Computed values

C<sub>13</sub>H<sub>8</sub>Cl<sub>2</sub>O (#15)
functional: r2SCAN+rVV10 shifted to the HSE06 gap
threshold energy for direct absorption of 1 per micrometer: 3.81 eV
computed absorption threshold measured from the band-gap energy: 0.06 eV
threshold energy for direct absorption of 10 per micrometer: 4.07 eV
α<sub>direct</sub> at λ = 589 nm: 0.00 per μm
theoretical maximum power conversion efficiency of a 0.5 μm thick solar cell from direct absorption: 0.3 %

yttrium zirconium silicide YZrSi (#129)
functional: r2SCAN meta-GGA
main component V<sub>zz</sub> of the EFG tensor at Y: -4.73 ×10²¹ V/m²
EFG asymmetry (Y): 0.00
main component V<sub>zz</sub> of the EFG tensor at Zr: -3.57 ×10²¹ V/m²
EFG asymmetry (Zr): 0.00
Zr NQCC (absolute value): 15.2 MHz
max. NQR freq. (Zr): 4.56 MHz

Zn2OF2 (Ibam)
functional: r2SCAN meta-GGA
convex hull distance ΔE<sub>hull</sub>: 85 meV per atom
cohesive energy: 3.63 eV atom⁻¹
ρ<sub>calc</sub>: 5.21 g cm⁻³

silver iron disulfide (AgFeS<sub>2</sub>) (#122), (101) facet, top layer S, then Fe, from the bulk band edges
functional: HSE06 hybrid DFT
CBM depth below vacuum: 4.97 eV